Computed values

Within r²SCAN+rVV10, rhombohedral Br8 Ca1 Hg3 [R-3m, rhombohedral] is found to have an exfoliation energy per unit area of 12.2 meV/Å^2, an E_exfol/atom of 58 meV/atom, an ionisation energy I of the free-standing layer of 7.37 eV and a single-layer electron affinity of 4.77 eV.
orthorhombic Ag1 As2 Nd1 [Pnma, orthorhombic] was studied in DFT-r2SCAN, where its Nd 5d PDOS at E_F (states/eV/Nd atom) equals 0.094, its Ag 4d PDOS at E_F (states/eV/Ag atom) equals 0.034, its As 4s PDOS at E_F (states/eV/As atom) equals 0.012 and its As 4p PDOS at E_F (states/eV/As atom) equals 0.15.
trigonal Ba1 Ca1 O12 Sn2 Te2 [P312, trigonal] (temperature: 300) was studied in Boltzmann equation in the hybrid HSE06, where its average lattice thermal conductivity at 300 K from the Boltzmann transport equation (HSE06) equals 5.60 W/m-K, its smallest principal value of the HSE06 BTE lattice thermal conductivity tensor at 300 K equals 2.20 W/m-K, its κ_L anisotropy (max/min) at 300 K from the HSE06 phonon BTE equals 3.32, its mean frequency-normalised phonon linewidth at 300 K from HSE06 Boltzmann transport equals 0.96 % and its relative coherence contribution to the lattice thermal conductivity at 300 K (BTE, HSE06) equals 7.79 %.
Within the Boltzmann equation for a metal (r²SCAN, scaled by Ziman's formula, with PBEsol's spin-orbit correction), Pd3PtZn4 [I4/mmm] (spin-orbit: if heavy) is found to have a phonon-limited electrical resistivity at 77 K from the Ziman formula of 0.84 μΩ·cm.
monoclinic O11 Se2 V2 [C2/c, monoclinic] was studied in DFT-r2SCAN, where its RMS atomic displacement (V, a axis, 298 K) equals 0.079 Å, its r.m.s. amplitude of vibration of vanadium parallel to the b axis at 298 K equals 0.089 Å, its V c-axis RMS displacement at 298 K equals 0.096 Å, its RMS atomic displacement (Se, a axis, 298 K) equals 0.076 Å, its r.m.s. amplitude of vibration of selenium parallel to the b axis at 298 K equals 0.083 Å and its Se c-axis RMS displacement at 298 K equals 0.085 Å.
tetragonal Ge4 La2 Ni3 Rh1 [P-4m2, tetragonal] was studied in DFT-r2SCAN, where its μ_0M equals 0.043 T and its spin polarization ratio at the Fermi level equals 12 %.
monoclinic Cd2 Hg1 Te5 Zn2 [Cm, monoclinic] was studied in DFT-r2SCAN, where its lattice constant a equals 7.807 Å, its b-axis length equals 4.507 Å and its c equals 18.70 Å.
rhombohedral Fr3 O8 Os2 [R-3m, rhombohedral] was studied in DFT-r2SCAN, where its V/N equals 22.7 Å³ per atom.
Within r²SCAN+rVV10, InGeS3 [P-31m] is found to have a hole effective mass in the ab plane of 2.5 mₑ and an effective hole mass along the crystallographic c axis of 0.61 mₑ.
Within DFT-r2SCAN, tetragonal Co1 Sn3 [I4_1/acd, tetragonal] is found to have a DOS at E_F of 0.31 per eV per atom.
Within r²SCANh, tetragonal Be1 O1 [P4_2/mnm, tetragonal] is found to have a computed bandgap energy of 9.05 eV. As measured, Be1 O1 (P63mc) has a band gap of 10.59 eV (ground-state structure, not zinc-blende; at Γ).
monoclinic Ce2 Cl3 H1 [C2/m, monoclinic] was studied in r²SCAN+U, where its V/N equals 25.8 Å³ per atom.
trigonal Ca1 O6 Pt1 Te1 [P312, trigonal] was studied in DFT-r2SCAN, where its EFG V_zz (Ca) equals -1.66 ×10²¹ V/m², its quadrupole asymmetry parameter for calcium equals 0.00, its absolute value of the nuclear quadrupole coupling constant of calcium equals 1.64 MHz, its highest NQR transition frequency for Ca equals 0.351 MHz, its EFG V_zz (Te) equals 7.29 ×10²¹ V/m² and its quadrupole asymmetry parameter for tellurium equals 0.00.
monoclinic C1 In1 Na2 O7 P1 [P2_1/m, monoclinic] was studied in r²SCAN shifted to the HSE06 gap, where its index of refraction for b-polarized light (589 nm) equals 1.53, its RI at 589 nm (along a) equals 1.58 and its index of refraction along c at a wavelength of 589 nm equals 1.61.
hexagonal Au4 Ba1 Mg6 [P-6m2, hexagonal] was studied in DFT-r2SCAN, where its bulk modulus K equals 62 GPa.
the AlOCl/GeS vdW heterojunction was studied in r²SCAN+rVV10, where its areal binding energy equals 12.0 meV/Å^2, its vertical distance between the layers equals 3.42 Å and its potential step due to the interface dipole equals -0.122 eV.
orthorhombic Au1 P1 [Imma, orthorhombic] was studied in DFT-r2SCAN, where its conduction band edge slope dE_c/dT at 300 K with fixed lattice parameters equals -0.15 meV/K, its zero-point shift ΔE_CBM excluding lattice expansion equals -15 meV and its CBM renormalization at 300 K without thermal expansion equals -50 meV.
Within DFT-HSE06, Mg on Na's site in K6Na3GaSb4 [P63/mmc] (remark: further charges may be stable) is found to have a (0/+) defect level above the top of the valence band of 1.35 eV and a donor ionization energy (0/+) of 0.03 eV.
Within r²SCAN+rVV10, La4Zn3Sb8 [I-42m] is found to have a real part of the relative permittivity at 633 nm of 11 and an ε″(633 nm) of 12.
YIr2AlB [Cmcm] was studied in DFT-r2SCAN, where its formation energy from the elements equals -0.88 eV per atom.
Within DFT-r2SCAN, rhombohedral Al2 C3 Ta5 [R-3m, rhombohedral] is found to have a lattice constant a of 3.086 Å, a c of 49.71 Å, a mass density of 12.09 g/cm3 and an average nearest-neighbor distance of 2.320 Å.
trigonal Ba1 Ca2 P2 [P-3m1, trigonal] was studied in derived from diffusion Monte Carlo on cohesion (with LDA's fixed nodes) and from the RPA on formation and cohesion (on r²SCAN's orbitals), where its RPA underbinding in the cohesive energy equals 0.22 eV per atom.
Vac_S in rocksalt SrS [Fm-3m, cubic] was studied in DD-RSH-CAM (remark: further charges may be stable), where its (+/2+) defect level above the top of the valence band equals 2.11 eV, its (+/2+) defect level below the bottom of the conduction band equals 2.16 eV, its (0/+) defect level above the top of the valence band equals 3.38 eV and its donor ionization energy (0/+) equals 0.89 eV.
Within DFT-r2SCAN, MoSI [F-43m] is found to have an absolute value of the nuclear quadrupole coupling constant of sulfur of 7.64 MHz, a highest NQR transition frequency for S of 3.82 MHz, an EFG V_zz (I) of -26.4 ×10²¹ V/m², a quadrupole asymmetry parameter for iodine of 0.00, an absolute value of the nuclear quadrupole coupling constant of iodine of 440 MHz and a highest NQR transition frequency for I of 132 MHz.
Within DFT-r2SCAN, Ra2CdPoO6 [Fm-3m] is found to have a shortest Po–O bond length of 2.05 Å, a shortest Cd–O bond length of 2.27 Å and a shortest Ra–O bond length of 3.06 Å.
Within r²SCAN with spin–orbit coupling, holes in CdZnGe2P4 [I-4] is found to have a Seebeck coefficient (1e+18 cm⁻³ doping, 900 K) of 692 uV/K, a Seebeck coefficient (1e+19 cm⁻³ doping, 900 K) of 496 uV/K, a Seebeck coefficient (1e+20 cm⁻³ doping, 900 K) of 302 uV/K and a Seebeck coefficient (1e+21 cm⁻³ doping, 900 K) of 131 uV/K.
Within r²SCAN+rVV10, monoclinic As1 Cd3 I3 [Pm, monoclinic] is found to have a mass density of 5.13 g/cm3, an E_hull (compound itself excluded from the hull) of 15 meV/atom and a cohesive energy of 2.13 eV per atom.
Mg_Li in orthorhombic B10 Ca1 H4 Li4 O20 [Pnc2, orthorhombic] (4c site (0.32, 0.55, 0.19)) was studied in r²SCAN with HSE06 band edges, where its (−/+) defect level above the top of the valence band equals 4.54 eV and its (−/+) defect level below the bottom of the conduction band equals 2.31 eV.
Within r²SCAN+rVV10 shifted to the HSE06 gap, rhombohedral Cd1 Se2 Zn1 [R3m, rhombohedral] is found to have an ordinary refractive index at 589 nm of 2.70 and an index of refraction along c at a wavelength of 589 nm of 2.81.
Within DFT-r2SCAN, hexagonal Au1 Dy1 In1 [P-62m, hexagonal] is found to have a Dy 5d PDOS at E_F (states/eV/Dy atom) of 0.51, an Au 5d PDOS at E_F (states/eV/Au atom) of 0.054, an In 5s PDOS at E_F (states/eV/In atom) of 0.023 and an In 5p PDOS at E_F (states/eV/In atom) of 0.26.
orthorhombic Cl1 O6 Pa1 Te1 [Imma, orthorhombic] was studied in DFT-r2SCAN, where its computed bandgap energy equals 2.36 eV.
Within SevenNet-0 (machine-learned potential), monoclinic Co1 Cu2 [P2/m, monoclinic] is found to have a bulk modulus K of 158 GPa.